Simulation summary

Rb3K(TeO3)2 (space group P-3m1) by r2SCAN → cell volume V 268.9 Å³, number of atoms in the cell 12
MgZn3O4 (space group Pmm2) by rigid-ion Morse (force field) → cell volume V 94.15 Å³, number of formula units Z 1
Ga6Sb3Se2S (space group C2/m) by HSE06 → cell volume V (Z = 2) 518.5 Å³
SnGeSTe (space group Cm) by PBEsol → cell volume V 200.5 Å³, number of atoms in the cell 8
La2Pd2PBiO2 (space group P4mm) by HSE06 → cell volume V (8 atoms) 157.0 Å³
CoCu4Ti7 (space group Cmm2) by EAM (force field) → cell volume V 364.1 Å³, number of formula units Z 2
BiSO3F (space group P21/m) by N12 → cell volume V 207.2 Å³, number of formula units Z 2
Zr2V3Mn (space group R-3m) by PBE → cell volume V (hexagonal axes, 18 atoms) 287.6 Å³, volume per atom 15.98 Å³
CuFe3S5 (space group P21) by r2SCAN → cell volume V (Z = 2) 359.6 Å³
Hf3VN4 (space group Pmm2) by PBEsol → cell volume V 85.73 Å³, number of atoms in the cell 8
ZrTiNiSi3 (space group Amm2) by PBEsol → cell volume V (Z = 2) 177.4 Å³, volume per atom 14.78 Å³
In3NAs2 (space group P3m1) by PET-MAD-S 1.6 (machine-learned potential) → cell volume V 142.3 Å³, number of formula units Z 1, volume per atom 23.72 Å³
Nb10CoIr (space group C2/m) by HSE06 → cell volume V (24 atoms) 402.0 Å³
Mg2Hf4CN (space group P-3m1) by PET-OMAD-S (machine-learned potential) → cell volume V (Z = 1) 137.8 Å³
LaNbS4 (space group P2/c) by OFR2 → cell volume V (12 atoms) 275.2 Å³
PSe (space group C2/m) by r2SCAN+rVV10 → cell volume V 219.2 Å³, number of atoms in the cell 8
CrRu3P2 (space group Pmc21) by r2SCAN → cell volume V 158.2 Å³, number of formula units Z 2
beta-NaFeO2-type zinc germanium nitride by PET-OMat-S (machine-learned potential) → cell volume V 187.9 Å³, number of formula units Z 4
CaMnPBr (space group P4/mmm) by PBEsol (remark: not the ground state) → cell volume V (Z = 1) 88.43 Å³
K2Y2Bi2S (space group I4/mmm) by r2SCAN+rVV10 → cell volume V 490.6 Å³, number of formula units Z 2, volume per atom 35.04 Å³
Cu3SbSe4 (space group I-42m) by PBE0 → cell volume V (Z = 2) 366.2 Å³
Ta2O3F4 (space group Cmcm) by HSE06 → cell volume V 534.6 Å³, number of atoms in the cell 36
RbB2NbO6 (space group R-3) by N12 → cell volume V (hexagonal axes, Z = 3) 398.1 Å³
RuAs2 (ruthenium diarsenide) (space group Fm-3m) by r2SCAN → cell volume V 207.5 Å³, number of atoms in the cell 12